Computed values

NbWPtCu (space group Pmm2) | HSE06 | volume 15.0 Å³/atom